sodium monophosphide (P2_12_12_1, orthorhombic) was studied in r2SCAN (remark: signs depend on the cell's orientation), where its electronic contribution to the electro-optic coefficient r41 equals 1.89 pm/V, its electronic contribution to the electro-optic coefficient r63 equals 1.25 pm/V and its electronic contribution to the electro-optic coefficient r52 equals 1.26 pm/V.